Calculated properties

Crystal & Space group & System & Functional & Remark & Result & lab value \\
\hline
RbAuTe & Pmma & - & r2SCAN+rVV10 & - & band-gap shift per unit pressure -94.5 meV/GPa; calculated V(dE_g/dV) 1.75 eV; calculated a$_{V}$ (lowest direct gap) 1.75 eV; incompressibility K 18.6 GPa & - \\
tetragonal GaBP$_{2}$ & P$\bar{4}$m2 & +0.5% uniaxial strain along [001] & MN12-SX & - & calculated bandgap energy 1.0 eV & - \\
tetragonal TlSe & - & - & SCAN & - & longitudinal sound velocity 2.34 km s⁻¹; transverse elastic wave velocity 1.24 km s⁻¹; Debye characteristic temperature 132 K & Debye temperature = 180 K (tetragonal) \\
ceria (CeO$_{2}$) & - & interstitial Zn ($\mathrm{Zn_{i}}$) & DD-RSH-CAM & further charges may be stable & free-to-bound emission peak (radiative hole capture, initial q = +1) 2.43 eV; spectral width of the emission at T = 300 K (h⁺ capture, initial q = +1) 0.60 eV & - \\
chalcopyrite AgAlTe$_{2}$ & - & - & PBEsol, with HSE06's band energies & - & acoustic phonon contribution to electron resistivity (to the nearest 5%) 5 %; electron transport relaxation time τ$_{e}$ 100 fs; electron mobility μ$_{e}$ along the most favorable axis, from full electron–phonon matrix elements 1300 cm² V⁻¹ s⁻¹; magnitude of the thermoelectric power α for electron doping of 10¹⁸ cm⁻³ within that model 220 μV K⁻¹; electron density-of-states effective mass (HSE06) 0.14 m_0; acoustic-phonon share of the inverse hole mobility 1/μ$_{h}$ (nearest 5%) 5 % & - \\
orthorhombic IrSi(010) on a ReO3-type ScF$_{3}$(110) substrate & - & - & r2SCAN+rVV10 & - & shortest interatomic distance across the interface 1.68 angstrom; interfacial dipole -1.74 eV & - \\
Al1 Bi1 V3 & R-3m, No. 166 & - & r2SCAN+rVV10 & the magnetic order is undecided & maximum local magnetic moment 0.56 Bohr magnetons; saturation magnetization 0.00 T; absolute spin polarisation at the Fermi level 0.00 %; FM stabilisation energy against the most favourable competing order -3 meV per magnetic atom & - \\
tetragonal Sr$_{2}$Y$_{2}$Sn$_{2}$S & I4/mmm & - & r2SCAN meta-GGA & metallic, and in good metals electrons carry most of the heat & bulk-to-shear modulus ratio 1.54; speed of sound (longitudinal) 4.42 km s⁻¹; sound velocity v$_{T}$ (shear mode) 2.61 km s⁻¹; average speed of sound 2.89 km s⁻¹; Debye characteristic temperature 269 K; minimum lattice contribution to the thermal conductivity 0.52 W/m·K & - \\
tetragonal Ba$_{2}$Ag$_{3}$Al$_{4}$Ge & P$\bar{4}$m2 & - & r2SCAN meta-GGA & - & formation energy -0.3 eV per atom & - \\
rhombohedral BaCa$_{2}$MgZn$_{4}$ & R$\bar{3}$m & - & r2SCAN meta-GGA & - & colour parameter L* 85; color coordinate a* -2; CIELAB b* (+ yellow, − blue) 8; C* value in CIELAB color space 8 & - \\
orthorhombic K$_{2}$CuTaSe$_{4}$ & Fddd & holes & HSE06+SOC & - & (S²σ/τ)_max at T = 300 K 11 ×10¹⁰ W/(m K² s); (S²σ/τ)_max at T = 600 K 28 ×10¹⁰ W/(m K² s); (S²σ/τ)_max at T = 900 K 42 ×10¹⁰ W/(m K² s) & - \\
cubic FeZn$_{7}$ & Fm$\bar{3}$m & - & r2SCAN meta-GGA & - & unscreened Drude plasma frequency ħω_p 6.82 eV; lowest plasmon energy 13.03 eV; quasi-static Q$_{LSPR}$ (−ε$_{1}$/ε$_{2}$) at 633 nm 0.36; solar absorptance at zero transmittance 30 %; VLT (10 nm film) 17 %; average imaginary part of the interband relative permittivity (800–2500 nm) 39 & - \\
tetragonal Ta$_{2}$Mn$_{3}$Al & P4/mmm & - & PBEsol+DMFT & - & maximum long-time d-shell magnetic moment in the paramagnetic phase 1.487 Bohr magnetons; max. instantaneous d moment 2.426 Bohr magnetons; quasiparticle mass enhancement 1/Z 2.554 & - \\
orthorhombic SiS & Cmc2$_{1}$ & - & r2SCAN+D4 & - & highest principal lattice thermal conductivity (LTC) at 300 K from an r2SCAN phonon BTE calculation 16.34 W/m·K & - \\
orthorhombic Mg$_{2}$NbRh$_{2}$ & Cmmm & - & r2SCAN meta-GGA & - & Mg-site V$_{zz}$ 0.63 ×10²¹ V/m²; asymmetry parameter of the electric field gradient at Mg 0.80; magnitude of e²qQ/h at the Mg site 3.04 MHz; Mg NQR frequency ν$_{NQR}$ (highest line) 0.830 MHz; Nb-site V$_{zz}$ 0.92 ×10²¹ V/m²; asymmetry parameter of the electric field gradient at Nb 0.30 & - \\
hexagonal Sc$_{10}$In$_{3}$Bi$_{3}$ & P$\bar{6}$2m & - & r2SCAN meta-GGA & - & ρλ product along the least favorable axis 75.7 ×10⁻¹⁶ Ω m²; transport spin polarization 14 % & - \\
tetragonal Nb$_{5}$Cr$_{4}$Fe & P4/mmm & - & r2SCAN meta-GGA & - & colour parameter L* 82; color coordinate a* -1; CIELAB b* (+ yellow, − blue) 0.00; C* value in CIELAB color space 1 & - \\
tetragonal Mn$_{2}$Co$_{4}$SnPb & P4/mmm & - & DFT (PBEsol) & - & magnetization M 1.3 μB per atom & - \\
TiNbCu & P4/nmm & - & AM05 & - & calculated bandgap energy 0.0 eV & - \\
Ce1 Ge2 Pd2 & I4/mmm, No. 139 & - & r2SCAN meta-GGA & - & bare plasma frequency ω$_{pl}$ 4.04 eV; rms band velocity at the Fermi level 4.63 ×10⁵ m/s; ρ$_{0λ}$ product 14.9 ×10⁻¹⁶ Ω m²; smallest principal plasma frequency 3.59 eV; ħω_p (max) 4.81 eV; resistivity–mean free path product along the best axis 10.6 ×10⁻¹⁶ Ω m² & - \\
monoclinic C$_{14}$H$_{18}$BrNOS & P2$_{1}$ & - & r2SCAN+rVV10 & - & Br-site V$_{zz}$ 74.4 ×10²¹ V/m²; asymmetry parameter of the electric field gradient at Br 0.11; magnitude of e²qQ/h at the Br site 555 MHz; Br NQR frequency ν$_{NQR}$ (highest line) 278 MHz & - \\
monoclinic Ca$_{5}$Si$_{2}$N$_{6}$(11$\bar{1}$) surface & C2/m & terminated by Ca (out of CaN), with N (out of CaN) and Si beneath, from the bulk band edges & HSE06 hybrid DFT & - & CBM depth below vacuum -0.4 eV & - \\
hexagonal InYAl & P6$_{3}$/mmc & - & MACE-MPA-0 (machine-learned potential) & - & lowest optical-branch frequency at the BZ center (negative for an imaginary mode) -29.13 1/cm & - \\
Ti5VIr6 & Immm & (001) surface, 6.1 Å film & r2SCAN meta-GGA & - & D(E) averaged from about 0.2 eV below to about 0.2 eV above E$_{F}$ 0.855 states/eV per atom & - \\